| formula | symmetry | theory | hydrostatic bulk modulus [GPa] |
|---|---|---|---|
| Ba2Ti6O11N2 | Cm | r²SCAN | 140 |
| TlBa2CuHgO5 | I4mm | r²SCAN | 62.4 |
| La5Al3 | I4/mcm | r²SCAN | 39.5 |
| BaBiMgF7 | P2_1/c | r²SCAN | 44.8 |
| Sc5ZrAl4 | P4/mmm | r²SCAN | 79.1 |
| Pt3TeO8 | P63mc | r²SCAN | 53.9 |
| ordered Sb2Te1.5Se1.5 | Cm | r²SCAN+rVV10 | 28.1 |
| Sm7Rh3 | P63mc | r²SCAN | 52.9 |
| Nb2S3 | C2/m | r²SCAN | 90.7 |
| SrCa3(CO3)4 | R32 | r²SCAN | 76.1 |
| LaTaON2 | P21/c | r²SCAN | 210 |
| MgPd2PtO6 | Cmmm | r²SCAN | 194 |
| PbTi4(PO4)6 | R-3 | r²SCAN | 63.9 |
| Sc2Zr2O7 | C2/m | r²SCAN | 103 |
| Ag8SiS6 | Pna21 | r²SCAN | 50.0 |
| Hf2Fe2Si2C | C2/m | r²SCAN | 162 |